r²SCAN+U run on TiTaO4 (space group P-1) finished: unit cell volume (36 atoms) = 411.5 Å³
DFT-PBEsol run on MnFe5 (space group C2/m) finished: conventional cell volume = 129.3 Å³, number of formula units Z = 2
r²SCAN+U run on Cs3SrPu2Br9 (space group P-3m1) finished: cell volume = 633.6 Å³, number of formula units Z = 1, volume per atom = 42.24 Å³
DFT-PBEsol run on In4Ga2P3Sb2As (space group Cm) finished: unit cell volume (24 atoms) = 641.0 Å³, volume per atom = 26.71 Å³
SevenNet-0 (machine-learned potential) run on Sc3BPb (space group Pm-3m) finished: cell volume V = 102.9 Å³, number of atoms in the cell = 5
DFT (r2SCAN) run on WPdPt2 (space group P4/mmm) finished: unit-cell volume (4 atoms) = 60.88 Å³
r²SCAN+rVV10 run on CS2 (space group Cmce) finished: cell volume = 300.7 Å³, number of formula units Z = 4, volume per atom = 25.06 Å³
r²SCAN+U+rVV10 run on FeMoCl6 (space group R3) finished: cell volume (hexagonal axes) = 1062 Å³, number of formula units Z = 6